BiRh₂Te₂ in No. 194 by r²SCAN+rVV10 -> incompressibility 67 GPa
LaYIrZn in F-43m by r²SCAN -> density of states at the Fermi level with spin-orbit coupling 0.49 per eV per atom, cohesive energy with SOC 4.50 eV/atom
V₄AuCuC₂ in No. 187, Pt_Cu, site fraction 1/4 by r²SCAN+rVV10 -> energy of substitution -1.8 eV
VSbO₄Se in No. 1 by r²SCAN+U+rVV10 -> ρ 5.39 g cm⁻³, formation energy with respect to competing phases 50 meV atom⁻¹
Pd2PtZn in P4/mmm by r²SCAN -> main component Vzz of the EFG tensor at Pd -1.74 ×10²¹ V/m², magnitude of the Pd quadrupole coupling constant 27.8 MHz, position of the highest-frequency peak in the palladium NQR spectrum 8.02 MHz, main component Vzz of the EFG tensor at Zn 1.13 ×10²¹ V/m², EFG asymmetry parameter η at the Zn site 0.00
CeIrSi₂ in No. 63 by r²SCAN -> ρ 8.68 g cm⁻³
Ni₃Rh₃Ir₂ in No. 12 by r²SCAN (remark: metallic, and in good metals electrons carry most of the heat) -> ratio of bulk to shear moduli (K/G) 2.03, speed of longitudinal sound waves 5.59 km s⁻¹, vt 3.04 km s⁻¹, average elastic wave velocity vm 3.40 km s⁻¹, ΘD 432 K, theoretical minimum κL 1.2 W m-1 K-1
Zr₂TiSn in No. 123 by OFR2 (remark: doubtful: the cell and its end members may not have kept one structure) -> mixing energy relative to Ti₃Sn and Zr₃Sn in the Pm3̄m structure 19.04 meV atom⁻¹
TaMnFeGe in F-43m by r²SCAN -> energy above the hull (EAH) 171 meV atom⁻¹, E_coh 5.01 eV/atom, ρ 11.95 g cm⁻³, DFT+SOC formation energy -0.085 eV/atom
La₄BiO₄I in No. 65, (311) surface plane by r²SCAN -> surface ionization energy 3.3 eV
Cu2Ag4Au2Al in Cm by HSE12 -> theoretical band gap 0.0 eV
Na₃Ag(CO₃)₂ in No. 12 by HSE -> theoretical Eg (direct) 4.02 eV, theoretical energy gap including spin-orbit interaction 4.00 eV
Pu2ZnPd3 in R-3m by r²SCAN -> magnetic moment 1.9 Bohr magnetons per atom
F-43m BeSe(110) on I-42d CuAlS2(110) by r²SCAN+rVV10 (remark: this method missed its lab check) -> conduction band offset ΔEc (positive if lower in the substrate) 0.10 eV
Sr₂YAsO₆ in No. 148 by r²SCAN -> me* (∥ ab) 0.55 m_0, me* along c 0.59 m_0
scheelite LuNbO4 in I41/a, +1.6% biaxial strain in the (001) plane by r²SCAN -> strain energy 5.991 meV atom⁻¹, mean in-plane stress (negative in compression) 5.494 GPa